Calculated properties

formula	symmetry	system	functional	remark	result
AgGaTe1.8S0.2	I-42d, No. 122	random solid solution	r2SCAN+rVV10	-	formation energy -0.32 eV/atom
Na2S3	C2/c	-	r2SCAN + SOC	-	spin splitting ΔE_VB 0.00 meV; VB spin-splitting coefficient α 0.00 eV Å; magnitude of the conduction-band spin splitting 0.00 meV; spin-splitting coefficient α_CB 0.00 eV Å
amorphous Ta0.6Si0.4O1.4N0.6 on 4H-SiC	-	-	r2SCAN with hybrid band edges	a learned potential made the glass	valence band offset (barrier for holes from 4H-SiC into Ta0.6Si0.4O1.4N0.6) 1.263 eV
tetragonal Ga6 Pr1	P4/nbm, No. 125	-	DFT-r2SCAN	-	real part of the relative permittivity at 633 nm 1.5; ε″(633 nm) 37